Simulation summary

r2SCAN+U run on LaNi0.75Fe0.25O3 in R-3c, random substitutional alloy (remark: One of its two starts of the spins gave no result, and may have been far lower, so its energies are only upper limits) finished: enthalpy of formation = -2.57 eV/atom
r2SCAN+U run on K2 O7 V2 Zn1 in P-42_1m, (101) slab finished: specific surface energy = 0.43 J m-2
DFT (r2SCAN) run on C1 Ge6 Si1 in P3m1, -1.5% isotropic strain within the (0001) plane finished: near-Fermi-level density of states (DOS, window half-width ≈ 0.2 eV) = 0.066 states/eV per atom, energy relative to the unstrained structure = 5.751 meV atom⁻¹, mean biaxial stress (tension positive) = -3.188 GPa
a dielectric-dependent hybrid+SOC run on KNb0.25Sb0.75O3/Y0.5Bi0.5ScO3 heterojunction, (001) orientation, at the in-plane lattice constant of KNb0.25Sb0.75O3 (remark: this method failed a lab check: barrier for electrons) finished: ΔEc (Y0.5Bi0.5ScO3 relative to KNb0.25Sb0.75O3) = 2.467 eV
DFT (r2SCAN) run on Co2 Sb2 Ti1 Zr1 in Pm finished: Bader volume averaged over Zr sites = 14.3 Å³, Bader volume averaged over Ti sites = 11.1 Å³, Bader volume averaged over Co sites = 15.6 Å³, Bader volume averaged over Sb sites = 24.8 Å³
hybrid DFT (HSE06) run on Ba1 Na1 O6 Zr2 in P4/mmm finished: near-Fermi-level density of states (DOS, window half-width ≈ 0.2 eV) = 0.442 states/eV per atom
DFT (r2SCAN) run on B6 V2 Zr1 in P6/mmm finished: first-neighbor distance r(B–B) = 1.69 angstrom, shortest V–B distance = 2.39 angstrom, shortest Zr–B distance = 2.43 angstrom
r2SCAN+rVV10 run on As1 Cu5 Mn1 in P4/mmm finished: magnetic moment per atom = 0.64 μB per atom
DFT (r2SCAN) run on Au3 Si1 Y2 in Pmm2 finished: reflectivity (450 nm) = 40 %, reflectivity (550 nm) = 52 %, reflectivity (633 nm) = 56 %, reflectivity (650 nm) = 56 %
DFT (r2SCAN) run on Ge1 P4 Si1 Zn2 in I-4 finished: second-order elastic constant C11 = 142 GPa, second-order elastic constant C12 = 59.9 GPa, second-order elastic constant C13 = 63.9 GPa, second-order elastic constant C33 = 141 GPa, second-order elastic constant C44 = 74.0 GPa, second-order elastic constant C66 = 72.3 GPa
full matrix elements in PBEsol, on HSE06's bands run on LiHoS2 in R-3m, carriers: electrons finished: μn computed using full matrix elements = 84 cm²/Vs
DFT (r2SCAN) run on Li2Ag3OsO6 in C2/m finished: maximum integrated spin magnetization within an atomic sphere = 0.34 Bohr magnetons